Computed values

crystal, symmetry, theory, result
Ga2Te3, "I4_1md, No. 109", DFT-r2SCAN, unit cell volume 715.2 Å³; number of formula units Z 4
TaHfC2, "P4/mmm, No. 123", DFT-PBEsol, unit cell volume 46.04 Å³; number of formula units Z 1; volume per atom 11.51 Å³
Ag2Al2TeSe3, Fmm2, DFT-PBEsol, unit cell volume 813.5 Å³; number of formula units Z 4
HfRhSn, Pnma, DFT-PBEsol, unit cell volume 224.6 Å³; number of formula units Z 4